Ga2GeS in I-42d by r²SCAN+rVV10 => volume of the conventional unit cell 348.6 Å³, number of formula units Z 4
B2 TiRu by PBE => volume of the conventional unit cell (Z = 1) 29.24 Å³
AlAgS2 in P-4m2 by r²SCANh => volume of the conventional unit cell 84.38 Å³, number of formula units Z 1
In5CaS8 in F-43m by r²SCAN+rVV10 => volume of the conventional unit cell (Z = 4) 1358 Å³
Ge2SeS in Pmc21 by r²SCAN+rVV10 => volume of the conventional unit cell 179.0 Å³, number of atoms in the cell 8
Ti5Si in Cmmm by r2SCAN => volume of the conventional unit cell 193.4 Å³, number of atoms in the cell 12, volume per atom 16.12 Å³
rock-salt HfN by PBE => volume of the conventional unit cell (Z = 4) 92.10 Å³
YRhS in F-43m by rSCAN => volume of the conventional unit cell 232.8 Å³, number of atoms in the cell 12, volume per atom 19.40 Å³
InLaMgSr in P4mm by r2SCAN => volume of the conventional unit cell 132.9 Å³, number of atoms in the cell 4
TiBi2PbO6 in R3 by HSE06 => volume of the conventional unit cell (hexagonal axes) 467.6 Å³, number of formula units Z 3
Cu3Sr2S3O2 in Imm2 by PBEsol => volume of the conventional unit cell 339.4 Å³, number of formula units Z 2
Fe4CoAl2 in R-3m by r2SCAN => volume of the conventional unit cell (hexagonal axes, Z = 3) 251.6 Å³
Al6Ni9Si10 in R-3m by r2SCAN => volume of the conventional unit cell (hexagonal axes, 75 atoms) 981.8 Å³
AlInSe2 in P-1 by PET-OMat-S (machine-learned potential) => volume of the conventional unit cell 235.5 Å³, number of atoms in the cell 8, volume per atom 29.44 Å³
Al15VW8O48 in P312 by HSE06 => volume of the conventional unit cell 669.6 Å³, number of formula units Z 1
Co4Ga3Ge in P4/mmm by HSE12s (remark: doubtful) => volume of the conventional unit cell 118.2 Å³, number of formula units Z 1
Ag16CdBe7Ge8S32 in I-4 by r²SCANh => volume of the conventional unit cell 2574 Å³, number of formula units Z 2
GaRbCs2F6 in R-3 by PBEsol => volume of the conventional unit cell (hexagonal axes) 569.7 Å³, number of formula units Z 3, volume per atom 18.99 Å³
Al2Ga3InN6 in Pmm2 by LDA => volume of the conventional unit cell 136.8 Å³, number of formula units Z 1
cubic perovskite SnSrO3 by WC => volume of the conventional unit cell (Z = 1) 68.46 Å³, volume per atom 13.69 Å³
CdSi5P5Cl2 in P3m1 by r²SCAN+rVV10 => volume of the conventional unit cell 553.0 Å³, number of formula units Z 2
BiPt5Y10 in Aea2 by r2SCAN => volume of the conventional unit cell (64 atoms) 1644 Å³
PdMg2O4 in Cmmm by HSE06 => volume of the conventional unit cell 151.1 Å³, number of atoms in the cell 14, volume per atom 10.79 Å³
NbTa2Ge3 in P-3m1 by rSCAN => volume of the conventional unit cell (Z = 1) 107.7 Å³
Ho3GaO6 in Cmc21 by r2SCAN => volume of the conventional unit cell 518.4 Å³, number of formula units Z 4
WNa4O2N2 in P-1 by r2SCAN => volume of the conventional unit cell 270.2 Å³, number of atoms in the cell 18
SnGeS4 in I-4 by PBEsol => volume of the conventional unit cell 305.2 Å³, number of formula units Z 2, volume per atom 25.43 Å³
AlAgAu2 in P4/mmm by HSE12s => volume of the conventional unit cell 67.18 Å³, number of formula units Z 1, volume per atom 16.79 Å³
AlAg3Pd4 in I4/mmm by r2SCAN => volume of the conventional unit cell 249.0 Å³, number of formula units Z 2
NbSiC2 in P63mc by PBEsol => volume of the conventional unit cell (8 atoms) 97.40 Å³
HgSnCs2Br6 in R-3 by PBEsol => volume of the conventional unit cell (hexagonal axes) 1071 Å³, number of formula units Z 3
PtTiSSe3 in P3m1 by rev-vdW-DF2 => volume of the conventional unit cell 128.7 Å³, number of formula units Z 1